r2SCAN run on CsCaInO3 (Cmcm, orthorhombic) finished: net magnetic moment = 0.00 μB/atom
r2SCAN+U run on MoO2Te (P-1, triclinic) finished: vibrational free energy (50 K) = 51 meV/atom, vibrational free energy (100 K) = 49 meV/atom, vibrational free energy (200 K) = 35 meV/atom, vibrational free energy (298 K) = 14 meV/atom, vibrational free energy (600 K) = -92 meV/atom, vibrational free energy (1000 K) = -289 meV/atom
r2SCAN+rVV10 run on Sb(0001)/Y6WO12(10-11) stack finished: shortest distance across = 2.15 Å, interface dipole = 0.79 eV
HSE06 run on Sr2UNiO6 (Fm-3m) (remark: doubtful) finished: highest zone-centre vibration of the computed cell = 816.6 cm⁻¹, Poisson's ratio (Hill average) = 0.317, longitudinal speed of sound in a polycrystal = 5.463 km/s, transverse speed of sound in a polycrystal = 2.829 km/s, elastic Debye temperature = 394.4 K
r2SCAN0 run on rubidium iron molybdate (P-3m1, trigonal) finished: formation energy = -2.12 eV/atom
r2SCAN run on La2(CN2)NCl (Cmmm, orthorhombic) finished: density = 4.77 g/cm³, energy above competing phases = -94 meV/atom, cohesive energy = 6.05 eV/atom
r2SCAN run on WNi5Cu3 (Amm2, orthorhombic) finished: shear modulus = 89 GPa, Young's modulus = 235 GPa
HSE06 run on KFeGaF6 (C2/c, monoclinic) finished: sizes of the largest moments within atomic spheres (Fe) = 3.51 μB
PBEsol+SOC run on B2 MnPd (Pm-3m) (remark: not the ground state) finished: net magnetic moment = 2.20 μB/atom
PBEsol + SOC run on ScPtGe (Pnma, orthorhombic) finished: plasma energy (a) = 3.3 eV, plasma energy (b) = 4.4 eV, plasma energy (c) = 2.9 eV
HSE06 run on a-O66.67Zr33.33, substitutional Ge on the Zr site, ⟨…⟩ over sites (remark: this method failed its lab check; a learned potential made the glass; the carrier often lies away from the defect) finished: transition level above valence band (+1/0) = 0.91 eV, transition level below conduction band (+1/0) = 4.30 eV
DD-PBE0 run on BaAg2SnS2Se2 (C2, monoclinic) finished: theoretical smallest direct gap = 1.811 eV
r2SCAN run on NbV4W (F-43m, cubic) finished: states at the Fermi level = 0.26 per eV per atom
PET-OMat-S (machine-learned potential) run on Ba2InO3Br (P4/nmm, tetragonal), (001)-plane biaxial strain: +1% finished: volume = 21.3 Å³/atom
r2SCAN run on YCu8Ag3 (R3m, rhombohedral) finished: interband ε2 (0.5 eV) = 117, interband ε2 (0.75 eV) = 91, interband ε2 (1 eV) = 46, interband ε2 (1.25 eV) = 29, interband ε2 (1.5 eV) = 21, interband ε2 (2 eV) = 12
r2SCAN run on SrCa3 (C2/m, monoclinic) finished: elastic constant (C46) = 4.3 GPa
r2SCAN run on Ti3Mn4Al (P4/mmm) finished: largest spin moment within a sphere = 3.09 μB
r2SCAN run on Co3Ge7 (Im-3m, cubic) finished: plasma energy = 1.7 eV, root mean square Fermi speed = 0.34 ×10⁶ m/s, states of both spins at Fermi level = 0.13 per eV per atom, electron phonon coupling lambda = 0.11, transport electron phonon coupling = 0.13, phonon energy below which half of the transport coupling lies = 21 meV
GW (G0W0@HSE06) run on Ca2BiF (P21/c, monoclinic) finished: theoretical band gap = 1.96 eV
r2SCAN+rVV10 shifted to the HSE06 gap run on ZrSe2I2 (C2/m, monoclinic) finished: theoretical onset above band gap = 0.13 eV, onset of direct absorption at 10 per μm = 2.56 eV, direct absorption at 589 nm = 4.1 per μm, efficiency of an ideal solar cell 0.5 μm thick by direct absorption = 21.1 %
r2SCAN run on LaAuS2 (P21/m, monoclinic) (remark: doubtful) finished: hole mass (harmonic mean over directions) = 0.412 m_e
revPBE0 run on CsBeAs (P-6m2, hexagonal) finished: theoretical smallest direct gap = 2.402 eV
r2SCAN run on SrCoRuSi2 (I-4m2, tetragonal) finished: elastic constant (C11) = 217 GPa, elastic constant (C12) = 75.5 GPa, elastic constant (C13) = 43.6 GPa, elastic constant (C33) = 82.1 GPa, elastic constant (C44) = 72.9 GPa, elastic constant (C66) = 98.4 GPa
r2SCAN + SOC run on TaVO5 (P4/n, tetragonal), hole transport finished: highest power factor over relaxation time (300 K) = 32 ×10¹⁰ W/(m K² s), highest power factor over relaxation time (600 K) = 60 ×10¹⁰ W/(m K² s), highest power factor over relaxation time (900 K) = 76 ×10¹⁰ W/(m K² s)